Compound & Symmetry & Theory & Remark & Result \\
\hline
monoclinic MnAuO$_3$ & P2$_1$/m, #11 & GAM & not the ground state & total magnetic moment 4.0 μB per formula unit \\
rhombohedral BaAl$_2$Ge$_2$O$_8$ & R$\bar{3}$, #148 & r2SCAN & - & magnetic moment 0.00 μB/formula unit \\
trigonal RuSiO$_6$ & P$\bar{3}$, #147 & r2SCAN+rVV10 & - & total magnetic moment 0.00 μB/formula unit \\
Ba11CdTe4O24 & I41/a & r2SCAN+rVV10 & - & total spin moment 0.00 μB/formula unit \\
orthorhombic AlGeMoO$_6$ & Cmmm, #65 & r2SCAN+U & - & net moment 0.00 μB/formula unit \\
monoclinic Na$_5$Fe$_3$Ru$_2$O$_{10}$ & C2/m, #12 & r2SCAN & the magnetic order is undecided & net moment 0.00 μB/formula unit \\
CsVO2 & Cmce & PBE+U & another spin order may be lower & total spin moment 2.0 μB/formula unit \\
W4Al & I4/m & r2SCAN & - & total magnetic moment 0.00 μB per formula unit \\
In3UBr7 & P1 & r2SCAN+U & - & magnetic moment 2.00 μB per formula unit \\
orthorhombic Sr$_5$Bi$_2$Te$_2$ & Cmce, #64 & r2SCAN+rVV10 & - & total magnetic moment per formula unit 0.00 μB \\
Pt2OS & P-4m2 & r2SCAN & - & total magnetic moment 0.00 μB per formula unit \\
monoclinic HfGeTe$_3$ & P2$_1$/m, #11 & r2SCAN+rVV10 & - & net magnetic moment 0.00 μB per formula unit \\
monoclinic CsTcH$_8$ & P2/m, #10 & r2SCAN & - & net magnetic moment 0.00 μB/formula unit \\
rhombohedral PbZrI$_6$ & R3, #146 & rev-vdW-DF2 & - & net moment per formula unit 0.00 μB \\
cubic Ba$_4$InBi$_4$ & P$\bar{4}$3n, #218 & r2SCAN & - & net moment 0.00 μB/formula unit \\
monoclinic K$_5$Na$_5$Ga$_2$O$_8$ & Cm, #8 & r2SCAN & - & magnetic moment 0.00 μB per formula unit \\
monoclinic Li$_2$Ca$_5$(CO$_3$)$_6$·2H$_2$O & P2$_1$/c, #14 & HSE06+D3 & - & net moment 0.00 μB/formula unit \\
monoclinic HfCrO$_4$ & P2$_1$/c, #14 & PBE+U & another spin order may be lower & magnetic moment per formula unit 2.00 μB \\
cubic TlMnCl$_3$ & - & r2SCAN+U+rVV10 & in its own antiferromagnetic order & total magnetic moment per formula unit 0.00 μB \\
tetragonal RbNaNi$_2$F$_6$ & P4/mmm, #123 & r2SCAN+rVV10 & - & magnetic moment 0.00 μB per formula unit \\
cubic NpP & Fm$\bar{3}$m, #225 & LDA (VWN) & - & total spin moment 3.50 μB per formula unit \\
orthorhombic GaAsO$_4$ & C222$_1$, #20 & r2SCAN & - & total magnetic moment 0.00 μB per formula unit \\
rhombohedral La$_5$Th$_3$N$_8$ & R$\bar{3}$m, #166 & r2SCAN & - & total magnetic moment 0.00 μB per formula unit \\
tetragonal Mg$_2$Ga$_4$Ge & I4/mmm, #139 & r2SCAN+rVV10 & - & magnetic moment 0.00 μB/formula unit \\
Sn4WO11 & P-1 & r2SCAN & - & magnetic moment 0.00 μB/formula unit \\
Rb2Mg2S3 & C2/m & r2SCAN & - & total magnetization per formula unit 0.00 Bohr magnetons \\
MnSbTe & P3m1 & r2SCAN+rVV10 & - & net magnetic moment 0.00 μB/formula unit \\
orthorhombic Li$_3$CuO$_2$F$_2$ & Cmmm, #65 & r2SCAN+U+rVV10 & - & total magnetic moment 0.00 μB per formula unit \\
α′-CoFe & - & PW91 & - & magnetic moment 4.51 μB per formula unit \\
tetragonal Mn$_2$Fe$_3$Co$_4$ & I4/mmm, #139 & r2SCAN & - & total magnetic moment 0.00 μB per formula unit \\
RuIr2Ga4Sn & P-4n2 & r2SCAN & - & total magnetic moment 0.00 μB per formula unit \\
Rb2CoPd2S4 & Fmmm & HSE06 & the magnetic order is undecided & total magnetic moment per formula unit 0.00 μB \\